Simulation summary

LiMn4N4 (space group I4/m), u: 5.8, double counting: following, bands: r2scan, kelvin: 600 / r2SCAN+DMFT at 600 K with U = 5.8 eV / minimum of the magnetic-ion character at the VBM and at the CBM (DMFT, 0 if gapless or if the gap is set by a wide band): 0.00 %
La2Ni17 (space group P6/mmm, #191), double counting: fixed, bands: r2scan, kelvin: 600 / r2SCAN+DMFT at 600 K with a fixed double counting / minimum of the magnetic-ion character at the VBM and at the CBM (DMFT, 0 if gapless or if the gap is set by a wide band): 0.00 %
Rb6Ti7Te14 (space group R-3), double counting: fixed, bands: r2scan, kelvin: 600 / r2SCAN+DMFT at 600 K with a fixed double counting / minimum of the magnetic-ion character at the VBM and at the CBM (DMFT, 0 if gapless or if the gap is set by a wide band): 0.00 %
NaTi2O4 (space group Pnma, #62) / r2SCAN+DMFT at 600 K with a fixed double counting / minimum of the magnetic-ion character at the VBM and at the CBM (DMFT, 0 if gapless or if the gap is set by a wide band): 0.00 %